Compound; Symmetry; Theory; Result
AuBa2P; R-3m; PBEsol; m_e* 0.25 m₀
Br5ClCs2Np; I4mm; r2SCAN+rVV10; ΔH_f -2.0 eV atom⁻¹